DFT results

r2SCAN with HSE06 band edges run on Gd3Si5/AlP (001) interface (remark: this method failed a lab check: a barrier's change between two contacts on one III–V crystal; this method failed a lab check: a barrier's change between two nitrides or other such compounds on Si or Ge; 4f levels left out) finished: electron barrier = 0.30 eV, hole barrier = 1.96 eV
r2SCAN with HSE06 band edges run on YNi3/AlGaN2 (0001) interface (remark: this method failed its lab check) finished: electron barrier = 1.62 eV, hole barrier = 2.56 eV
r2SCAN+rVV10 with HSE06 band edges run on TiAlN2 (001) [rock salt (100)]/YCuO2 (11-20) interface (remark: this method failed a lab check: a barrier's change between two metals on one substrate) finished: electron barrier = 1.19 eV, hole barrier = 2.73 eV
r2SCAN+rVV10 with HSE06 band edges run on Au (111)/ZnAl2Se4 (001) interface (remark: this method failed a lab check: a barrier's change between two metals on one substrate) finished: electron barrier = 1.92 eV, hole barrier = 1.31 eV